DFT results

MgScAlO$_{4}$ (space group #160) by rigid-ion Morse (force field) => unit-cell volume (hexagonal axes, 21 atoms) 225.9 Å³